First-principles data

RbPHSe3 (C2/m) by r2SCAN+rVV10 → energy above hull 2 meV/atom, cohesive energy 3.01 eV/atom, density 3.77 g/cm³
Ca₃CePu₂N₆ (C2/m) by DFT (r2SCAN) → energy above hull 0.0 meV/atom, cohesive energy 5.26 eV/atom, density 7.53 g/cm³, formation energy with spin-orbit coupling -1.507 eV/atom
Li₅Cu₃O₆ (P1) by DFT (r2SCAN) → energy above hull 19 meV/atom, cohesive energy 4.07 eV/atom, density 3.70 g/cm³
Cs₃KTl₂Br₆ (C2/m) by r2SCAN+rVV10 → energy above hull 41 meV/atom, cohesive energy 3.04 eV/atom, density 4.49 g/cm³, formation energy with spin-orbit coupling -1.607 eV/atom
AgCu₄F₇ (Imm2) by r2SCAN+U → energy above hull 136 meV/atom, density 5.53 g/cm³
NHS₂O₄Cl₂ (P2₁/c) by r2SCAN+rVV10 → energy above hull 94 meV/atom, cohesive energy 3.51 eV/atom, density 2.22 g/cm³
NaAg₂IrCl₆ (R3̄) by DFT (r2SCAN) → energy above hull 22 meV/atom, cohesive energy 3.12 eV/atom, density 4.65 g/cm³, formation energy with spin-orbit coupling -0.948 eV/atom
Mg₂FeTaO₆ (P2₁/m) by r2SCAN+U → energy above hull 101 meV/atom, density 6.11 g/cm³, formation energy with spin-orbit coupling -2.716 eV/atom
Rb₂UCl₅ (Pnma) by r2SCAN+U → energy above hull 0.0 meV/atom, density 3.97 g/cm³
RaCrTeO6 (C2) by DFT (r2SCAN) → energy above hull 46 meV/atom, cohesive energy 4.72 eV/atom, density 6.05 g/cm³, formation energy with spin-orbit coupling -2.013 eV/atom
Rb₄Sr₃UO₈ (R3̄m) by DFT (r2SCAN) → energy above hull 45 meV/atom, cohesive energy 4.86 eV/atom, density 5.30 g/cm³, formation energy with spin-orbit coupling -2.592 eV/atom
CsCr₂Cl₆ (P3̄1m) by r2SCAN+U+rVV10 → energy above hull 62 meV/atom, density 2.80 g/cm³
AcScNpO₆ (P3̄1c) by r2SCAN+U → energy above hull 0.0 meV/atom, density 7.11 g/cm³
BaFe(AsO₄)₂ (C2) by r2SCAN+U → energy above hull 141 meV/atom, density 4.63 g/cm³
C₁₅H₁₁Br₂CuN₂O (P1̄) by r2SCAN+rVV10 → energy above hull 272 meV/atom, cohesive energy 5.09 eV/atom, density 2.14 g/cm³
scheelite-type YVO₄ by DFT (r2SCAN) → energy above hull 24 meV/atom, cohesive energy 6.63 eV/atom, density 4.78 g/cm³; vs experiment: YVO4 (I41/amd): density 4.22 g/cm³ (298 K)